crystal; symmetry; theory; remark; result
ZrMn2B2C; Cmmm, #65; DFT-PBE; -; total magnetic moment 0.00 μB/formula unit
ZrRu2N3; P4/mmm, #123; r2SCAN+rVV10; another spin order may be lower; net moment per formula unit 1.83 μB
SbPS3; P21/c; r2SCAN+rVV10; -; magnetic moment per formula unit 0.00 μB
CoCu2Al; C2/m; BEEF-vdW; another spin order may be lower; net magnetic moment 0.65 μB/formula unit